{"formula": "tetragonal RuFeIr6", "sg": "P4/mmm, no. 123", "xc": "PBEsol", "cell volume V (8 atoms) [Å³]": 109.0, "volume per atom [Å³]": 13.63}
{"formula": "rhombohedral MgAu", "sg": "R-3m, no. 166", "xc": "PBEsol", "volume of the conventional unit cell (hexagonal axes, 6 atoms) [Å³]": 103.4, "volume per atom [Å³]": 17.24}
{"formula": "orthorhombic B2PAs", "sg": "Pmc21, no. 26", "xc": "r2SCAN", "unit-cell volume [Å³]": 101.1, "number of atoms in the cell": 8, "volume per atom [Å³]": 12.63}
{"formula": "orthorhombic Cs2AuBi", "sg": "Cmcm, no. 63", "xc": "r2SCAN", "volume of the conventional unit cell (Z = 4) [Å³]": 714.5}